First-principles data

1. monoclinic Ag4CdSi2S7 [Cc], Va_Cd: r2SCAN with HSE06 band edges (remark: further charges may be stable) (−/2−) level relative to the valence band maximum 0.73 eV, (−/2−) level's depth below the conduction band minimum 1.65 eV
2. orthorhombic ScTaO4 [Pnc2]: r2SCAN (remark: signs depend on the cell's orientation) second-order NLO tensor element d32 -2.77 pm/V, second-order NLO tensor element d31 -2.02 pm/V, second-order NLO tensor element d33 -1.74 pm/V
3. monoclinic Na3Cr2TiTe6 [C2/m]: r2SCAN+rVV10 site-averaged Cr spin moment (incl. induced contributions) 3 Bohr magnetons, site-averaged Ti spin moment (incl. induced contributions) 1 Bohr magnetons
4. orthorhombic MoFeAs2 [Pmc2_1]: r2SCAN with spin–orbit coupling magnetic anisotropy constant K 0.71 MJ/m³, magnetic anisotropy ΔE 0.27 meV per magnetic atom, μ₀H_a 4.0 T, κ (magnetic hardness) 2.12, theoretical (BH)_max 39 kJ/m³, spin magnetization 0.45 T
5. orthorhombic La3BC2F2 [Pnma]: r2SCAN B–C nearest-neighbor distance 1.50 angstrom, La–C nearest-neighbor distance 2.46 angstrom, La–F nearest-neighbor distance 2.54 angstrom
6. monoclinic Ag2Zn3Al [C2/c]: r2SCAN reflectivity (450 nm) 77 %, reflectivity (550 nm) 81 %, reflectivity (633 nm) 82 %, reflectivity (650 nm) 82 %
7. cubic NiRhAl2 [Fm-3m]: AM05 V/N 12.6 Å³ per atom
8. hexagonal Zr3Ti4 [P6_3/m]: r2SCAN average QTAIM charge of Zr -0.30 e